DFT results

With r2SCAN+rVV10, we obtain for YPSe$_2$S$_2$ (space group P-1, No. 2) (T/K = 300) an intragrain lattice thermal conductivity along a for a grain size of 100 nm of 2.0 W/(m K), a b-axis κ$_{ph}$ within one 100 nm crystallite of 1.7 W/(m K) and a single-grain lattice thermal conductivity κ$_l$ (c axis, 100 nm grain) of 0.49 W/(m K).